First-principles data

According to PBEsol+DMFT, Au₃CoNi₂O₆ (space group C2/m) (remark: not the ground state) has a maximum dynamically screened moment of a d shell in the paramagnetic state of 1.751 μB and a largest instantaneous d-shell magnetic moment of 1.825 μB. At the PBEsol+DMFT level, MnS (space group P63/mmc) (remark: not the ground state) shows a maximum dynamically screened moment of a d shell in the paramagnetic state of 2.421 μB and a largest instantaneous d-shell magnetic moment of 2.905 μB.